Simulation summary

Task: estimate the r2SCAN+U result for Ca2CrNbO6 (space group P21/c).
Answer: total magnetic moment per atom 0.0 μ_B/atom

Q: What does r²SCAN give for GeMgZr (space group Pnma)?
A: The Zr quadrupolar coupling constant CQ (absolute value) is 7.50 MHz, the max. NQR freq. (Zr) is 2.02 MHz, the Vzz at the Ge nucleus is 6.47 ×10²¹ V/m², the electric field gradient asymmetry η at the germanium nucleus is 0.43, the Ge quadrupolar coupling constant CQ (absolute value) is 30.7 MHz and the max. NQR freq. (Ge) is 5.03 MHz.

Q: What does r2SCAN+rVV10 give for C3H9B3Cl9N3Si3 (space group R3c)?
A: The energy above the convex hull is 59 meV atom⁻¹, the cohesive energy Ec is 4.36 eV atom⁻¹ and the density ρ is 1.79 g cm⁻³.

Q: What does r²SCAN give for FeCoPdPt (space group I-4m2)?
A: The unscreened plasma energy of the conduction electrons is 5.97 eV, the lowest bare plasma energy over all polarisations is 5.86 eV, the localized surface plasmon resonance quality factor −ε1/ε2 at 633 nm is 0.20, the absorptance averaged over the solar spectrum in the opaque limit is 35 %, the luminous transmittance of a 10 nm thick film is 14 % and the bandwidth of hyperbolic dispersion is 0.00 eV.

Task: estimate the r2SCAN+U result for MgV2O4 (space group Cm).
Answer: density of states effective mass for electrons 17 m_e, conduction band effective density of states Nc at 300 K 1.8e+21 cm⁻³, CB1–CB2 separation within the CBM spin channel 0.01 eV, mh 6.5 m_e, density-of-states mass md* for holes 6.0 m_e and effective DOS Nv (T = 300 K) 3.7e+20 cm⁻³

Q: What does r²SCAN give for Ba3Ga3Sr (space group P6_3/mmc) (remark: metallic, and in good metals electrons carry most of the heat)?
A: The B/G ratio is 1.84, the vl is 2.83 km s⁻¹, the speed of sound (transverse waves) is 1.59 km s⁻¹, the average elastic wave velocity vm is 1.77 km s⁻¹, the T_Debye is 162 K and the minimum lattice thermal conductivity κ_min is 0.31 W/(m K).

Task: estimate the r²SCAN result for Bi2RhTi6 (space group P-62m).
Answer: C11 170 GPa, C12 103 GPa, C13 69.3 GPa, C33 147 GPa and C44 62.7 GPa

Q: What does r²SCAN give for SrIrGa4 (space group Pmma)?
A: The interband imaginary permittivity ε″ at 3 eV is 14 and the interband imaginary permittivity ε″ at 5 eV is 8.0.